{"formula": "BaSrCu2Se2F2", "sg": "P4mm, tetragonal", "xc": "DFT (r2SCAN)", "vibrational entropy (50 K) [J/(mol K)]": 47.2, "vibrational entropy (100 K) [J/(mol K)]": 122.4, "vibrational entropy (200 K) [J/(mol K)]": 234.4, "vibrational entropy (298 K) [J/(mol K)]": 308.8, "vibrational entropy (600 K) [J/(mol K)]": 444.0, "vibrational entropy (1000 K) [J/(mol K)]": 545.6}